According to r²SCAN with HSE06's shift, amorphous B₀.₃₇N₀.₂₅Si₀.₂₂H₀.₁₆ (mass density 2.419 g cm⁻³) (remark: a learned potential made the glass; this method failed a lab check: refractive index) has a n at 633 nm of 2.718. According to r²SCAN with HSE06's shift, amorphous Si₀.₄₃H₀.₃₆N₀.₂₁ (mass density 2.066 g cm⁻³) (remark: a learned potential made the glass; this method failed a lab check: refractive index) has a n at 633 nm of 2.401. At the r²SCAN with HSE06's shift level, amorphous Si₀.₈₂C₀.₁₃H₀.₀₅ (mass density 2.336 g cm⁻³) (remark: a learned potential made the glass; this method failed a lab check: refractive index) shows a n at 633 nm of 4.073. According to r²SCAN with HSE06's shift, amorphous Si₀.₇₇N₀.₂₃ (mass density 2.402 g cm⁻³) (remark: a learned potential made the glass; this method failed a lab check: refractive index) has a n at 633 nm of 3.557. According to r²SCAN with HSE06's shift, amorphous In₂O₃/ZnO/Ga₂O₃-doped SnO₂ (12.4 mol% In₂O₃, 5.9 mol% ZnO and 5.3 mol% Ga₂O₃) (remark: a learned potential made the glass) has a n at 633 nm of 2.070.